Crystal, Symmetry, Functional, Result
spinel CdDy2S4, -, r2SCAN+rVV10, rms displacement along one axis at 298 K (Dy) 0.100 Å; rms displacement along one axis at 298 K (Cd) 0.109 Å; rms displacement along one axis at 298 K (S) 0.100 Å
IrCoF6, "R-3, no. 148", r2SCAN+U, rms displacement along one axis at 298 K (Co) 0.091 Å; rms displacement along one axis at 298 K (Ir) 0.081 Å; rms displacement along one axis at 298 K (F) 0.115 Å
BaSiN2, "Cmce, no. 64", r2SCAN, rms displacement along one axis at 298 K (Ba) 0.085 Å; rms displacement along one axis at 298 K (Si) 0.066 Å; rms displacement along one axis at 298 K (N) 0.085 Å
pyrite-type MgSe2, "Pa-3, no. 205", r2SCAN, rms displacement along one axis at 298 K (Mg) 0.107 Å; rms displacement along one axis at 298 K (Se) 0.093 Å
AuIrS2, R-3m, r2SCAN, rms displacement along one axis at 298 K (Au) 0.115 Å; rms displacement along one axis at 298 K (Ir) 0.060 Å; rms displacement along one axis at 298 K (S) 0.070 Å
CuFeCr4Se4S4, F-43m, r2SCAN, rms displacement along one axis at 298 K (Cu) 0.112 Å; rms displacement along one axis at 298 K (Fe) 0.083 Å; rms displacement along one axis at 298 K (Cr) 0.079 Å; rms displacement along one axis at 298 K (Se) 0.082 Å; rms displacement along one axis at 298 K (S) 0.081 Å
AlSc2, "P63/mmc, no. 194", r2SCAN, rms displacement along one axis at 298 K (Sc) 0.096 Å; rms displacement along one axis at 298 K (Al) 0.093 Å
V5KS8, "Cm, no. 8", r2SCAN, rms displacement along one axis at 298 K (K) 0.150 Å; rms displacement along one axis at 298 K (V) 0.081 Å; rms displacement along one axis at 298 K (S) 0.081 Å
antifluorite Na2S, Fm-3m, r2SCAN, rms displacement along one axis at 298 K (Na) 0.130 Å; rms displacement along one axis at 298 K (S) 0.108 Å
ULi4O5, "I4/m, no. 87", r2SCAN, rms displacement along one axis at 298 K (Li) 0.128 Å; rms displacement along one axis at 298 K (U) 0.059 Å; rms displacement along one axis at 298 K (O) 0.092 Å
V2TaO6, "Amm2, no. 38", r2SCAN+U, rms displacement along one axis at 298 K (Ta) 0.060 Å; rms displacement along one axis at 298 K (V) 0.060 Å; rms displacement along one axis at 298 K (O) 0.071 Å
orthorhombic perovskite CoNdO3, -, r2SCAN+U, rms displacement along one axis at 298 K (Nd) 0.064 Å; rms displacement along one axis at 298 K (Co) 0.050 Å; rms displacement along one axis at 298 K (O) 0.073 Å
In2Te5(I), -, r2SCAN+rVV10, rms displacement along one axis at 298 K (In) 0.164 Å; rms displacement along one axis at 298 K (Te) 0.155 Å
RhAs2, "P21/c, no. 14", r2SCAN, rms displacement along one axis at 298 K (Rh) 0.055 Å; rms displacement along one axis at 298 K (As) 0.063 Å
ordered Ba0.25Sr0.75O, "Cmmm, no. 65", r2SCAN, rms displacement along one axis at 298 K (Ba) 0.083 Å; rms displacement along one axis at 298 K (Sr) 0.082 Å; rms displacement along one axis at 298 K (O) 0.095 Å
VCr3AlS8, "R3m, no. 160", r2SCAN, rms displacement along one axis at 298 K (Al) 0.080 Å; rms displacement along one axis at 298 K (Cr) 0.079 Å; rms displacement along one axis at 298 K (V) 0.088 Å; rms displacement along one axis at 298 K (S) 0.082 Å
TiSc2CoO6, "R3, no. 146", r2SCAN+U, rms displacement along one axis at 298 K (Co) 0.073 Å; rms displacement along one axis at 298 K (Sc) 0.067 Å; rms displacement along one axis at 298 K (Ti) 0.063 Å; rms displacement along one axis at 298 K (O) 0.074 Å
ThFe4P12, Im-3, r2SCAN, rms displacement along one axis at 298 K (Th) 0.069 Å; rms displacement along one axis at 298 K (Fe) 0.047 Å; rms displacement along one axis at 298 K (P) 0.058 Å
SrAu5, P6/mmm, r2SCAN, rms displacement along one axis at 298 K (Sr) 0.133 Å; rms displacement along one axis at 298 K (Au) 0.108 Å
MnVO4, Imma, r2SCAN+U, rms displacement along one axis at 298 K (Mn) 0.070 Å; rms displacement along one axis at 298 K (V) 0.063 Å; rms displacement along one axis at 298 K (O) 0.080 Å
ilmenite CdSnO3, R-3, r2SCAN, rms displacement along one axis at 298 K (Cd) 0.082 Å; rms displacement along one axis at 298 K (Sn) 0.065 Å; rms displacement along one axis at 298 K (O) 0.082 Å
Mn5Si2, "P41212, no. 92", r2SCAN, rms displacement along one axis at 298 K (Mn) 0.073 Å; rms displacement along one axis at 298 K (Si) 0.079 Å
PaCrSr2S6, "P21/c, no. 14", r2SCAN, rms displacement along one axis at 298 K (Sr) 0.111 Å; rms displacement along one axis at 298 K (Cr) 0.077 Å; rms displacement along one axis at 298 K (Pa) 0.071 Å; rms displacement along one axis at 298 K (S) 0.100 Å
Y4CeN5, "I4/m, no. 87", r2SCAN, rms displacement along one axis at 298 K (Ce) 0.057 Å; rms displacement along one axis at 298 K (Y) 0.060 Å; rms displacement along one axis at 298 K (N) 0.073 Å
LiScP2O7, P21, r2SCAN, rms displacement along one axis at 298 K (Li) 0.126 Å; rms displacement along one axis at 298 K (Sc) 0.076 Å; rms displacement along one axis at 298 K (P) 0.075 Å; rms displacement along one axis at 298 K (O) 0.100 Å
ZnBeSe2, Pmn21, r2SCAN, rms displacement along one axis at 298 K (Zn) 0.102 Å; rms displacement along one axis at 298 K (Be) 0.099 Å; rms displacement along one axis at 298 K (Se) 0.085 Å
Pb2TeO5, C2/c, r2SCAN, rms displacement along one axis at 298 K (Pb) 0.102 Å; rms displacement along one axis at 298 K (Te) 0.072 Å; rms displacement along one axis at 298 K (O) 0.107 Å
molybdenite (MoS2), "P63/mmc, no. 194", r2SCAN+rVV10, rms displacement along one axis at 298 K (Mo) 0.064 Å; rms displacement along one axis at 298 K (S) 0.075 Å
YGe3, "Cmcm, no. 63", r2SCAN, rms displacement along one axis at 298 K (Y) 0.073 Å; rms displacement along one axis at 298 K (Ge) 0.092 Å
CrAl2GaS6, "C2/c, no. 15", r2SCAN, rms displacement along one axis at 298 K (Ga) 0.097 Å; rms displacement along one axis at 298 K (Al) 0.084 Å; rms displacement along one axis at 298 K (Cr) 0.075 Å; rms displacement along one axis at 298 K (S) 0.090 Å
Fe3B2O6, "Pnnm, no. 58", r2SCAN+U, rms displacement along one axis at 298 K (Fe) 0.079 Å; rms displacement along one axis at 298 K (B) 0.073 Å; rms displacement along one axis at 298 K (O) 0.081 Å
NiSnP2O8, "P21/m, no. 11", r2SCAN+U, rms displacement along one axis at 298 K (Ni) 0.077 Å; rms displacement along one axis at 298 K (Sn) 0.065 Å; rms displacement along one axis at 298 K (P) 0.067 Å; rms displacement along one axis at 298 K (O) 0.085 Å